Computed values

Formula & Symmetry & Theory & Result \\
\hline
Al5PAs3Sb & Imm2 & HSE12s+SOC & conventional cell volume 470.5 Å³; number of atoms in the cell 20 \\
TaRhNi2 & P4/mmm & r2SCAN meta-GGA & unit-cell volume (Z = 1) 51.47 Å³ \\
Ge15Se2 & P-3m1 & r²SCAN+rVV10 & unit cell volume (17 atoms) 392.9 Å³ \\
In3Ga2Sb5 & I4/mmm & r²SCAN+rVV10 & unit cell volume 534.0 Å³; number of atoms in the cell 20; volume per atom 26.70 Å³ \\
CaMg2Bi2 & P-3m1 & r2SCAN meta-GGA & unit cell volume (Z = 1) 150.9 Å³ \\
HfFe5 & P6/mmm & r2SCAN meta-GGA & unit-cell volume (6 atoms) 82.02 Å³; volume per atom 13.67 Å³ \\
MoRu2B4 & Immm & DFT (PBEsol) & unit cell volume (Z = 2) 127.7 Å³ \\
Al2BiSb & P-4m2 & r²SCAN+rVV10 & conventional cell volume 121.8 Å³; number of formula units Z 1 \\
CuInO2 & P4mm & DFT-LDA & unit cell volume (Z = 1) 45.55 Å³; volume per atom 11.39 Å³ \\
fluorite CdF2 & - & SCAN & cell volume V (12 atoms) 156.5 Å³; volume per atom 13.04 Å³ \\
SrPbSn2O6 & Pmm2 & MACE-MPA-0 (machine-learned potential) & volume of the conventional unit cell (10 atoms) 141.1 Å³ \\
NaFeIr2O8 & P2/c & HSE06 hybrid DFT & unit-cell volume (Z = 2) 278.6 Å³ \\
ThPt2Al2 & P4/nmm & r2SCAN meta-GGA & unit cell volume 189.5 Å³; number of atoms in the cell 10; volume per atom 18.95 Å³ \\
YFe2GaC & Cmcm & r2SCAN meta-GGA & cell volume 286.0 Å³; number of atoms in the cell 20 \\
AgCNS & R3m & DFT-LDA & conventional cell volume (hexagonal axes, Z = 3) 244.7 Å³ \\
SiSe2 & P6222 & r2SCAN meta-GGA & conventional cell volume 285.6 Å³; number of formula units Z 3 \\
BaAu2 & P6/mmm & r²SCAN+rVV10 & conventional cell volume (Z = 1) 82.80 Å³; volume per atom 27.60 Å³ \\
Sr2CaYS4 & P2/m & r2SCAN meta-GGA & unit cell volume 195.1 Å³; number of formula units Z 1 \\
Sr2CaMoO6 & P21/c & r2SCAN meta-GGA & cell volume (20 atoms) 276.0 Å³ \\
Hf3GeO8 & Amm2 & DFT (PBEsol) & unit cell volume (Z = 2) 255.8 Å³ \\
In4Sn3 & R-3m & r2SCAN meta-GGA & volume of the unit cell (hexagonal axes) 601.2 Å³; number of atoms in the cell 21 \\
SrMg3Pt2 & C2/m & r2SCAN meta-GGA & unit-cell volume (36 atoms) 779.4 Å³; volume per atom 21.65 Å³ \\
Ca2Ag3Ga & Cm & BEEF-vdW & unit cell volume 288.3 Å³; number of atoms in the cell 12; volume per atom 24.02 Å³ \\
Ni7CoNSe15 & Cm & r2SCAN meta-GGA & unit cell volume 854.4 Å³; number of atoms in the cell 48 \\